Formula  Symmetry  Functional  Result
C2ScTa  R-3m, #166  HSE  conventional cell volume (hexagonal axes) 139.3 Å³; number of formula units Z 3
BiCl3  P-3  HSE06+D3  conventional cell volume (Z = 2) 209.4 Å³
AgZr3  Pm-3m, #221  MACE-MPA-0 (machine-learned potential)  conventional cell volume 85.33 Å³; number of formula units Z 1; volume per atom 21.33 Å³
K3Ta2AsSe11  Cc  r2SCAN-L  conventional cell volume 1952 Å³; number of atoms in the cell 68
Zn2FeV3O8  R-3m  r2SCAN+U  conventional cell volume (hexagonal axes, Z = 3) 447.7 Å³; volume per atom 10.66 Å³
Na3LiI4  Pm-3m  GGA-PBEsol  conventional cell volume (8 atoms) 250.3 Å³
TeSeMoO9  Amm2  GGA-PBE  conventional cell volume 321.5 Å³; number of formula units Z 2; volume per atom 13.40 Å³
Bi2Co3S2  I213, #199  r2SCAN+rVV10  conventional cell volume (Z = 4) 488.9 Å³
NbOs2  Cmcm, #63  r²SCAN  conventional cell volume (12 atoms) 184.4 Å³
CdS  R-3m, #166  PET-OMat-S+D3(BJ) (machine-learned potential)  conventional cell volume (hexagonal axes, Z = 6) 294.5 Å³; volume per atom 24.54 Å³
Al8Ge  I4/mmm, #139  DFT-LDA  conventional cell volume (18 atoms) 285.4 Å³; volume per atom 15.86 Å³
PbSnSTe  C2/m  DFT-LDA  conventional cell volume 436.2 Å³; number of atoms in the cell 16